rhombohedral Ag7Nb(SO4)6 (space group R-3) / r2SCAN shifted to the HSE06 gap / onset of direct absorption at 1 per μm 3.09 eV / calculated onset above band gap 0.05 eV / onset of direct absorption at 10 per μm 3.42 eV / direct absorption at 589 nm 0.00 per μm / efficiency of an ideal solar cell 0.5 μm thick by direct absorption 3.5 %
monoclinic BiGaTe3 (space group P21/m) / r2SCAN+rVV10 / quadrupole coupling size (Ga) 19.1 MHz / highest NQR line (Ga) 9.56 MHz
tetragonal AgAlGeS4 (space group I-4), T = 600 K / DFT (r2SCAN) / lattice thermal conductivity (a) 1.1 W/(m K) / lattice thermal conductivity (b) 1.1 W/(m K) / lattice thermal conductivity (c) 1.2 W/(m K)
tetragonal La2NiCuBi4 (space group P-4m2) / r2SCAN+rVV10 / colour CIELAB (L*) 76 / colour CIELAB (a*) -3 / colour CIELAB (b*) 4 / colour CIELAB (C*) 5
cubic Au3NbTe4 (space group P-43m), substitutional I on the Te site / r2SCAN+rVV10 with HSE06 band edges / unpaired electrons (charge +1) 0.00 / unpaired electrons (charge 0) 1
NiRhPt (space group Cm) / DFT (r2SCAN) / net magnetic moment 0.67 μB per atom
orthorhombic NiPt3 (space group Cmmm) / DFT (r2SCAN) / mean interband ε2 from 800 to 2500 nm 57
monoclinic Rb2TeBrCl3I2 (space group Cm) / DFT-PBEsol / volume 35.2 Å³ per atom
TaNb2Te6H3 (space group Cm) / rVV10 / lowest optical phonon at the zone centre (negative if imaginary) 99.22 cm⁻¹
orthorhombic NiZnAs (space group Pmn21) / DFT (r2SCAN) / density 7.537 g/cm³ / mean distance to the nearest neighbour 2.387 Å / lattice constant a 3.830 Å / lattice constant b 6.428 Å / lattice constant c 7.122 Å / shortest distance from Ni to another atom 2.342 Å
rhombohedral manganese hexafluorozirconate (MnZrF6) (space group R-3) / r2SCAN+U / bulk modulus 7 GPa
hexagonal SrCuAs(11-20) surface (space group P-6m2), film thickness 6.2 Å / DFT (r2SCAN) / surface electron affinity 3.33 eV